formula, symmetry, functional, result
Ca5Pd4Ag, "P4/mmm, #123", PET-OMat-S (machine-learned potential), volume of the unit cell (10 atoms) 229.2 Å³
Ti4GaC2, "Cmcm, #63", r²SCAN, volume of the conventional unit cell 363.7 Å³; number of atoms in the cell 28
Pd5In2, "Cccm, #66", GGA-PBEsol, volume of the unit cell 458.6 Å³; number of formula units Z 4
MnNiSn, Cmcm, r²SCAN, volume of the conventional unit cell 184.7 Å³; number of atoms in the cell 12